First-principles data

| Crystal | Symmetry | Method | Result |
|---|---|---|---|
| monoclinic PdSnTe<sub>4</sub> | #10 | r²SCAN+rVV10 | single-crystal elastic constant C46 11.1 GPa |
| monoclinic PdAu<sub>4</sub>In | #12 | DFT-r2SCAN | single-crystal elastic constant C46 10.8 GPa |
| tetragonal CaYS<sub>2</sub> | #123 | DFT-r2SCAN | single-crystal elastic constant C11 147 GPa; single-crystal elastic constant C12 73.0 GPa; single-crystal elastic constant C13 23.9 GPa; single-crystal elastic constant C33 193 GPa; single-crystal elastic constant C44 40.1 GPa; single-crystal elastic constant C66 86.3 GPa |
| monoclinic CH<sub>4</sub>LiN<sub>3</sub> | #14 | r²SCAN+rVV10 | single-crystal elastic constant C11 46.1 GPa; single-crystal elastic constant C12 23.9 GPa; single-crystal elastic constant C13 19.7 GPa; single-crystal elastic constant C22 45.4 GPa; single-crystal elastic constant C23 26.4 GPa; single-crystal elastic constant C33 74.9 GPa |
| monoclinic GeTa<sub>2</sub>O<sub>6</sub> | #9 | DFT-r2SCAN | single-crystal elastic constant C11 218 GPa; single-crystal elastic constant C12 82.7 GPa; single-crystal elastic constant C13 58.3 GPa; single-crystal elastic constant C22 219 GPa; single-crystal elastic constant C23 97.1 GPa; single-crystal elastic constant C33 218 GPa |
| monoclinic Mg<sub>2</sub>HfO<sub>4</sub> | #12 | DFT-r2SCAN | single-crystal elastic constant C44 76.4 GPa; single-crystal elastic constant C55 88.1 GPa; single-crystal elastic constant C66 53.2 GPa; single-crystal elastic constant C15 11.4 GPa; single-crystal elastic constant C25 1.5 GPa; single-crystal elastic constant C35 18.3 GPa |
| triclinic Pt<sub>2</sub>O<sub>3</sub>F<sub>2</sub> | #2 | DFT-r2SCAN | single-crystal elastic constant C24 9.0 GPa; single-crystal elastic constant C25 -1.6 GPa; single-crystal elastic constant C34 4.7 GPa; single-crystal elastic constant C35 -8.4 GPa |
| cubic La<sub>3</sub>MgO | #221 | r²SCAN+rVV10 | single-crystal elastic constant C11 108 GPa; single-crystal elastic constant C12 36.7 GPa; single-crystal elastic constant C44 34.4 GPa |